{"compound": "LaGaOS2", "space_group": "#57", "system": "T = 600 K", "method": "r²SCAN", "lattice thermal conductivity κL in the a direction [W/(m K)]": 1.3, "κL along b [W/(m K)]": 1.4, "lattice thermal conductivity along the c axis [W/(m K)]": 1.7}
{"compound": "Y3AgO6", "space_group": "#2", "system": "T = 300 K", "method": "r²SCAN", "lattice thermal conductivity κL in the a direction [W/(m K)]": 9.9, "κL along b [W/(m K)]": 11, "lattice thermal conductivity along the c axis [W/(m K)]": 8.4}
{"compound": "CdBeSe2", "space_group": "#8", "system": "T = 300 K", "method": "r²SCAN", "lattice thermal conductivity κL in the a direction [W/(m K)]": 5.6, "κL along b [W/(m K)]": 7.8, "lattice thermal conductivity along the c axis [W/(m K)]": 6.5}
{"compound": "CuBS2", "space_group": "I-42d", "system": "at 600 K", "method": "r²SCAN", "κph [W/(m K)]": 5.1, "lattice thermal conductivity κ_pure of isotopically pure material [W/(m K)]": 5.2, "lattice thermal conductivity at a grain size of 100 nm [W/(m K)]": 3.0, "lattice thermal diffusivity (D_lat) [mm²/s]": 1.9, "volumetric specific heat at constant volume [MJ/(m³ K)]": 2.75, "heat-capacity-weighted anharmonic linewidth (% of frequency)": 3.4}
{"compound": "RbPSe2S", "space_group": "#71", "system": "T = 300 K", "method": "r²SCAN+rVV10", "lattice thermal conductivity κL in the a direction [W/(m K)]": 0.63, "κL along b [W/(m K)]": 0.30, "lattice thermal conductivity along the c axis [W/(m K)]": 0.44}
{"compound": "SrIn2SnO6", "space_group": "R-3", "system": "at 600 K", "method": "r²SCAN", "κph [W/(m K)]": 4.1, "lattice thermal conductivity κ_pure of isotopically pure material [W/(m K)]": 4.1, "lattice thermal conductivity at a grain size of 100 nm [W/(m K)]": 3.0, "lattice thermal diffusivity (D_lat) [mm²/s]": 1.6, "volumetric specific heat at constant volume [MJ/(m³ K)]": 2.50, "heat-capacity-weighted anharmonic linewidth (% of frequency)": 3.5}
{"compound": "Ti5Si4", "space_group": "#92", "system": "T = 300 K", "method": "r²SCAN", "remark": "metallic, and in good metals electrons carry most of the heat; the lattice part leaves out scattering by electrons, so may be too high", "κph [W/(m K)]": 9.0, "lattice thermal conductivity κ_pure of isotopically pure material [W/(m K)]": 9.2, "lattice thermal conductivity at a grain size of 100 nm [W/(m K)]": 5.5, "lattice thermal diffusivity (D_lat) [mm²/s]": 3.8, "volumetric specific heat at constant volume [MJ/(m³ K)]": 2.34, "heat-capacity-weighted anharmonic linewidth (% of frequency)": 0.48}
{"compound": "CuGa5S8", "space_group": "#111", "system": "T = 600 K", "method": "r²SCAN", "lattice thermal conductivity κL in the a direction [W/(m K)]": 4.8, "κL along b [W/(m K)]": 4.8, "lattice thermal conductivity along the c axis [W/(m K)]": 3.4}
{"compound": "Dy2HfS5", "space_group": "#62", "system": "T = 300 K", "method": "r²SCAN", "κph [W/(m K)]": 3.2, "lattice thermal conductivity κ_pure of isotopically pure material [W/(m K)]": 3.2, "lattice thermal conductivity at a grain size of 100 nm [W/(m K)]": 2.1, "lattice thermal diffusivity (D_lat) [mm²/s]": 1.7, "volumetric specific heat at constant volume [MJ/(m³ K)]": 1.88, "heat-capacity-weighted anharmonic linewidth (% of frequency)": 1.9}
{"compound": "Nd3AgSiS7", "space_group": "#173", "system": "T = 300 K", "method": "r²SCAN", "κph [W/(m K)]": 2.2, "lattice thermal conductivity κ_pure of isotopically pure material [W/(m K)]": 2.3, "lattice thermal conductivity at a grain size of 100 nm [W/(m K)]": 1.6, "lattice thermal diffusivity (D_lat) [mm²/s]": 1.3, "volumetric specific heat at constant volume [MJ/(m³ K)]": 1.68, "heat-capacity-weighted anharmonic linewidth (% of frequency)": 1.9}
{"compound": "gamma-BiBO", "space_group": "#14", "system": "T = 300 K", "method": "r²SCAN", "κph [W/(m K)]": 4.1, "lattice thermal conductivity κ_pure of isotopically pure material [W/(m K)]": 4.1, "lattice thermal conductivity at a grain size of 100 nm [W/(m K)]": 3.0, "lattice thermal diffusivity (D_lat) [mm²/s]": 1.6, "volumetric specific heat at constant volume [MJ/(m³ K)]": 2.47, "heat-capacity-weighted anharmonic linewidth (% of frequency)": 1.5}
{"compound": "SrMgAsF", "space_group": "#129", "system": "T = 300 K", "method": "r²SCAN", "lattice thermal conductivity κL in the a direction [W/(m K)]": 6.7, "κL along b [W/(m K)]": 6.7, "lattice thermal conductivity along the c axis [W/(m K)]": 2.8}